Calculated properties

Crystal	Space group	System	Theory	Electronic dielectric constant with a scissor shift to the HSE06 band gap	Static relative permittivity εr with the bandgap opened to match HSE06
rhombohedral BN	-	carriers: holes	PBEsol, with the gap widened to HSE06's	3.7	5.0
Tl₂O	P3̄m1	carriers: holes	PBEsol, with the gap widened to HSE06's	11.6	29.7